Simulation summary

* Bi2Te2S [C2/m, No. 12]: rev-vdW-DF2 conventional cell volume (Z = 2) 316.7 Å³
* SrGa2 [P6/mmm]: DFT-r2SCAN conventional cell volume 76.95 Å³, number of atoms in the cell 3, volume per atom 25.65 Å³